{"compound": "AgGeS2Se", "space_group": "C2/m", "method": "r²SCAN+rVV10", "heat of formation [eV per atom]": -0.2}
{"compound": "F9Pb3Sb", "space_group": "P4/nmm", "method": "r²SCAN+rVV10", "frequency of the lowest Γ-point optical mode [cm⁻¹]": 36, "highest zone-centre vibrational frequency including the LO shift [cm⁻¹]": 516, "out-of-plane static relative permittivity ε_r": 12.62}